Calculations on Al₄SeS₃Cl₄ (P3m1) with rVV10 yield an effective mass of electrons of 0.30 mₑ.
With r²SCAN+rVV10, we obtain for Rb2NaAmI6 (R-3m) a calculated energy band gap of 0.2 eV.
Calculations on RbV2AsO8 (P-3) with r2SCAN yield an electron occupation of the 4p subshell per arsenic atom of 1.1, a VBM-referenced center of mass of the occupied As 4p partial DOS of -5.61 eV, an electron occupation of the 2p subshell per oxygen atom of 4.8 and a VBM-referenced center of mass of the occupied O 2p partial DOS of -2.09 eV.
Calculations on WPt₁₂Ga₃ (P4/mmm) with r2SCAN yield a magnetization M of 0.0 μB/atom.
Calculations on Na3UN3 (I4/mcm) with r2SCAN yield a calculated energy band gap of 1.3 eV.
With r2SCAN, we obtain for RuCo₂NiGe₂ (P3m1) (at the lattice parameters of RuCo₂NiSi₂) a D(E) averaged from about 0.2 eV below to about 0.2 eV above EF of 0.678 states/eV per atom, a spin polarization P close to the Fermi level of -27.32 % and a maximum local spin moment of 0.965 Bohr magnetons.
With HSE06, we obtain for CsCN (R3m) a calculated energy band gap of 6.3 eV.
With r2SCAN, we obtain for BaAg₂VSeS₃ (P1) a vib. free energy (50 K) of 27 meV atom⁻¹, a vib. free energy (100 K) of 21 meV atom⁻¹, a vib. free energy (200 K) of -5 meV atom⁻¹, a vib. free energy (298 K) of -42 meV atom⁻¹, a vib. free energy (600 K) of -197 meV atom⁻¹ and a vib. free energy (1000 K) of -462 meV atom⁻¹.
Calculations on AgCu₂GaS₄ (Pmn2₁) (-1% axial strain in the [001] direction) with TPSS yield a D(E) averaged from about 0.4 eV below to about 0.4 eV above EF of 0.675 states/eV per atom.
Calculations on Sc₁₀Ge₆C (P3̄1m) with r2SCAN yield a real part ε1 of the complex permittivity for 633 nm light of 6.0 and an imaginary part of the dielectric constant at a wavelength of 633 nm of 16.
With PBEsol+D3(BJ), we obtain for MgCdGe₄ (P2/m) (remark: doubtful: it includes the strain energy of another functional's geometry) a ΔE_mix vs. R3̄m MgGe₂ and R3̄m CdGe₂ of 9.354 meV atom⁻¹.
Calculations on La₅V₂O₁₂ (C2) with r²SCAN+U yield a root mean square displacement (RMSD) of La along the crystallographic a axis at 298 K of 0.068 Å, a root-mean-square displacement of lanthanum atoms along b at 298 K of 0.071 Å, a root mean square atomic displacement (La, ∥ c, 298 K) of 0.074 Å, a root mean square displacement (RMSD) of V along the crystallographic a axis at 298 K of 0.064 Å, a root-mean-square displacement of vanadium atoms along b at 298 K of 0.072 Å and a root mean square atomic displacement (V, ∥ c, 298 K) of 0.088 Å.
Calculations on p-type transport in BaZr(AsO₄)₂ (C2/m) with HSE06+SOC yield a maximum PF/τ at 300 K of 13 ×10¹⁰ W/(m K² s), a maximum PF/τ at 600 K of 22 ×10¹⁰ W/(m K² s) and a maximum PF/τ at 900 K of 27 ×10¹⁰ W/(m K² s).
With PBEsol, we obtain for a (010) slab of AgIn₂SbTe₂ (Cmc2₁) (film thickness 11.8 Å) a conduction band minimum below the vacuum level of 4.1 eV.
With r²SCAN+U, we obtain for LiAgUBr₆ (Pnn2) a convex hull distance ΔE_hull of 12 meV atom⁻¹ and a crystal density of 5.12 g/cc.
With r²SCAN+SOC, we obtain for CuC₂NH₂Br (P1̄) (remark: The undoped crystal's own electrons and holes change the coefficient by 10 μV/K or more up to 10¹⁹ per cm³ at 900 K, and the second set's often at heavier doping and lower temperature too. Those values hang on the gap, and on giving electrons and holes the same relaxation time. r2SCAN usually makes a gap too narrow. HSE06 gives these bands a gap of 2.04 eV) a relaxation-time-normalized electrical conductivity of the undoped crystal along its most conductive axis at 600 K of 0.0011 ×10¹⁸ per Ω m s, a relaxation-time-normalized electrical conductivity of the undoped crystal along its most conductive axis at 900 K of 0.041 ×10¹⁸ per Ω m s, an undoped σ/τ along the second-best conducting axis at 600 K of 0.00084 ×10¹⁸ per Ω m s, an undoped σ/τ along the second-best conducting axis at 900 K of 0.030 ×10¹⁸ per Ω m s, a smallest principal value of intrinsic σ/τ at 600 K of 0.00020 ×10¹⁸ per Ω m s and a smallest principal value of intrinsic σ/τ at 900 K of 0.0075 ×10¹⁸ per Ω m s.
Calculations on Ti on Mg's site in MgTi2O2(PO4)2 (P21/c) with HSE06 (remark: further charges may be stable) yield a (+/2+) double donor level above the valence band of 2.76 eV, a (+/2+) double donor level below the conduction band of 2.31 eV and a (0/+) donor level above the valence band of 4.67 eV.
Calculations on RbOs₂O₆ (Fd3̄m) with r²SCAN+D3 yield an enthalpy of formation of -1.3 eV per atom.
Calculations on LiSr₃SbO₆ (R3̄c) with HSE06 yield a high-frequency relative permittivity of 3.30, a n of 1.82, a birefringence of 0.021, a below-gap reflectance of 0.084 and an electronic polarizability of 16.0 Å³ per formula unit.
Calculations on a (010) slab of BaLaAlTe₄ (P2₁/m) (terminated by Te over BaLaAlTe₂, from the bulk band edges) with r²SCAN+rVV10 yield a surface ionization potential (IP) of 5.2 eV.
Calculations on Cu₇In (Fm3̄m) with r2SCAN yield an elastic tensor component C11 of 175 GPa, an elastic tensor component C12 of 126 GPa and an elastic tensor component C44 of 78.9 GPa.
Calculations on the Si (111)–Zr interface with r2SCAN yield an interface energy per unit area of -1.34 J/m^2.
With r2SCAN, we obtain for Co₃AlO₆ (R3) a calculated energy band gap of 1.6 eV.
With HSE06, we obtain for AcCrOsO6 (P312) a calculated energy band gap of 1.1 eV.